DFT results

With HSE, we obtain for tetragonal NbBiPb2O6 (space group P4/mmm, No. 123) a density of states within about 0.2 eV of the Fermi energy of 0.110 states/eV per atom.
Calculations on Mn3Pt (space group P63/mmc) with HSE12s (remark: doubtful: a missing or small moment may come from starting with too little spin, or none) yield a density of states within about 0.2 eV of the Fermi energy of 0.533 states/eV per atom.
Calculations on hexagonal Ga5AgSc3 (space group P-62m, No. 189) with r2SCAN+D3(BJ) yield a density of states within about 0.2 eV of the Fermi energy of 0.405 states/eV per atom.
Calculations on trigonal VWTiC3 (space group P3m1, No. 156) ((10-10) in-plane biaxial strain of +0.5%) with TPSS yield a density of states within about 0.2 eV of the Fermi energy of 0.485 states/eV per atom.